Calculations on GaTeI in P3m1 with r2SCAN with spin-orbit coupling yield a valley splitting energy at the top of the valence band with the r2SCAN meta-GGA of 0.000 meV.

With r2SCAN with spin-orbit coupling, we obtain for CdMg4Te5 in R3m a valley splitting energy at the top of the valence band with the r2SCAN meta-GGA of 0.000 meV.